Computed values

1. ordered Mg₀.₅Zn₀.₅O (space group P4/mmm), applied [001]–[100] shear of +4.5%: GGA-PBE electron effective mass 0.24 m₀
2. Al₃P₂Sb (space group I-4m2), -0.8% equibiaxial strain in (001): GLLB-SC electron effective mass 0.35 m₀
3. LiCuTa2O6 (space group R32), 1 + 1 superlattice: GGA-PBE electron effective mass 0.63 m₀
4. rock-salt RbI (space group Fm-3m), under 2 GPa pressure: GLLB-SC electron effective mass 0.34 m₀ [expt.: RbI (Fm-3m) at ambient pressure: electron mass = 0.72 m_e (polaron mass, low temperature, cyclotron resonance)]
5. rock-salt SrS, -1% uniaxial strain parallel to [001]: LAK (remark: doubtful) electron effective mass 0.44 m₀
6. δ-HAlO₂ (space group Pmn2₁): GGA-PBEsol electron effective mass 0.39 m₀
7. LiCrTe2 (space group P-3m1): r2SCAN+rVV10 electron effective mass 1.04 m₀
8. zinc-blende InP (space group F-43m), +2.4% uniaxial strain along [111]: PBE+D3(BJ) electron effective mass 0.04 m₀ [expt.: unstrained InP (zincblende, F-43m): electron mass = 0.08 m_e (298 K)]
9. hexagonal diamond Si, under 4 GPa pressure: SCC-DFTB (tight binding) electron effective mass 0.13 m₀ [expt.: Si (phase not stated) at ambient pressure: electron mass = 0.19 m_e (light electrons (smaller of two masses))]
10. ordered GeSe₀.₅S₀.₅ (space group Pmc2₁): r²SCAN electron effective mass 0.30 m₀
11. antiperovskite K₃OI, under 6 GPa pressure: r²SCAN electron effective mass 0.44 m₀
12. half-Heusler SnNiTi, under 2.5 GPa pressure: GGA-PBEsol electron effective mass 0.74 m₀ [expt.: SnNiTi (half-Heusler, F-43m): electron mass = 1.9 m_e (polycrystal, 1.3e+19 carriers per cm³, 298 K, density-of-states, derived from Seebeck coefficient and carrier density, minor Ti6Sn5 and Sn phases, Seebeck and Hall)]
13. ordered ZnS₀.₅Te₀.₅ (space group R3m), uniaxial strain ∥ [0001]: -1.5%, transverse dimensions constant: GLLB-SC electron effective mass 0.17 m₀
14. rock-salt CaO: GGA-PBE electron effective mass 0.59 m₀ [expt.: CaO (phase not stated): electron mass = 0.68 m_e (700 to 800 K, polaron, Hall mobility)]
15. HgBeS₂ (space group R3m): GGA-PBE electron effective mass 0.16 m₀
16. Ge6SeTe5 (space group Cm), +2% biaxial strain in the (001) plane, other dimensions held: DFT-LDA electron effective mass 0.25 m₀
17. AgLuS₂ (space group I4₁md): r²SCAN electron effective mass 0.29 m₀
18. GaBP₂ (space group P-4m2): r2SCAN+D3(BJ) electron effective mass 0.25 m₀
19. ZnSr₂N₂ (space group I4/mmm), +1.5% equibiaxial strain in (001): vdW-DF-C09 electron effective mass 0.32 m₀
20. GaScPAs (space group R3m): GGA-PBEsol electron effective mass 0.54 m₀
21. AgSeF₅ (space group P4): r²SCAN electron effective mass 1.20 m₀
22. GaAlAsP (space group Pmm2), (010)-plane biaxial strain: +2.4%, cell clamped out of plane: GGA-PBE electron effective mass 0.08 m₀
23. TiSiC₂ (space group P3m1): GGA-PBE (remark: doubtful) electron effective mass 0.31 m₀
24. hexagonal La₂O₂S: r²SCAN electron effective mass 1.15 m₀